DFT results

crystal	symmetry	functional	remark	result
orthorhombic CSi2	Imm2, orthorhombic	GFN1-xTB (tight binding)	-	cell volume V 171.3 Å³; number of formula units Z 4
cubic ytterbium(II) telluride (YbTe)	Fm-3m, cubic	GGA-PBE	doubtful	volume of the unit cell 256.0 Å³; number of formula units Z 4
monoclinic In3BAs4	Cm, monoclinic	SevenNet-l3i5+D3(BJ) (machine-learned potential)	-	conventional cell volume (Z = 2) 383.3 Å³; volume per atom 23.96 Å³
orthorhombic V3GaN	Cmcm, orthorhombic	r²SCAN	-	cell volume 236.8 Å³; number of atoms in the cell 20; volume per atom 11.84 Å³